Computed values

r²SCAN predicts that Na4FeH6 (P4/mnc) has an energy above the ground-state hull of 27 meV per atom, a cohesive energy of 2.30 eV/atom and a mass density of 1.88 g/cc.
r²SCAN gives LaMg2CrN4 (Pmn21) an energy above the ground-state hull of 80 meV per atom, a cohesive energy of 4.77 eV/atom and a mass density of 4.42 g/cc.
r²SCAN+rVV10 predicts that Tl2AuTaS4 (Fddd, no. 70) has an energy above the ground-state hull of 64 meV per atom, a cohesive energy of 4.31 eV/atom, a mass density of 7.21 g/cc and a DFT+SOC formation energy of -0.616 eV/atom.
r²SCAN+rVV10 predicts that octachloronaphthalene (C10Cl8) (P21/c, no. 14) has an energy above the ground-state hull of 128 meV per atom, a cohesive energy of 4.92 eV/atom and a mass density of 2.17 g/cc.
r²SCAN predicts that Sr2(CN2)Br2 (C2/m, no. 12) has an energy above the ground-state hull of 0.0 meV per atom, a cohesive energy of 4.98 eV/atom and a mass density of 3.86 g/cc.
r²SCAN+rVV10 predicts that Sn3PoSe8 (R-3m, no. 166) has an energy above the ground-state hull of 12 meV per atom, a cohesive energy of 3.22 eV/atom, a mass density of 6.02 g/cc and a DFT+SOC formation energy of -0.317 eV/atom.
r²SCAN+rVV10 predicts that C16H17NO2S (P-1, no. 2) has an energy above the ground-state hull of 171 meV per atom, a cohesive energy of 4.91 eV/atom and a mass density of 1.44 g/cc.
r²SCAN+rVV10 predicts that Na2AgBiBr6 (R3) has an energy above the ground-state hull of 15 meV per atom, a cohesive energy of 2.81 eV/atom, a mass density of 4.69 g/cc and a DFT+SOC formation energy of -1.083 eV/atom.